Calculated properties

r2SCAN meta-GGA predicts that Pt2AuIn (I4/mmm) (remark: metallic, and in good metals electrons carry most of the heat) has a bulk over shear modulus of 4.05, a longitudinal sound speed of 3.80 km/s, a transverse sound speed of 1.64 km/s, a mean sound speed of 1.85 km/s, a Debye temperature of 215 K and a minimum lattice thermal conductivity of 0.60 W/(m K). r2SCAN+rVV10 shifted to the HSE06 gap gives CeHBr2 (R3m) an onset of direct absorption at 1 per μm of 4.25 eV, a calculated onset above band gap of 0.08 eV, an onset of direct absorption at 10 per μm of 6.85 eV, a direct absorption at 589 nm of 0.00 per μm and an efficiency of an ideal solar cell 0.5 μm thick by direct absorption of 0.0 %.